{"compound": "orthorhombic V3Mo2Ru", "space_group": "Cmmm, orthorhombic", "method": "r²SCAN", "elastic constant (C44) [GPa]": 77.1, "elastic constant (C55) [GPa]": 79.0, "elastic constant (C66) [GPa]": 147}
{"compound": "orthorhombic Ra4TeI5", "space_group": "Immm, orthorhombic", "method": "r²SCAN+rVV10", "plasma frequency [eV]": 1.66, "rms Fermi velocity [×10⁵ m/s]": 3.86, "resistivity times mean free path [×10⁻¹⁶ Ω m²]": 79.0, "lowest plasma frequency [eV]": 0.58, "highest plasma frequency [eV]": 2.12, "resistivity times mean free path along best axis [×10⁻¹⁶ Ω m²]": 49.7}
{"compound": "tetragonal MgGa2GeN4", "space_group": "I-42m, tetragonal", "system": "T = 600 K", "method": "r²SCAN", "frequency below which heat is carried in 100 nm grains (50%) [cm-1]": 126, "frequency below which heat is carried in 100 nm grains (90%) [cm-1]": 236}
{"compound": "crystalline Os3Ti/HfO2 stack, interfacial oxygen 4.5 nm⁻²", "method": "r²SCAN with HSE06 band edges", "remark": "a learned potential made the glass; doubtful", "hole barrier [eV]": 3.427}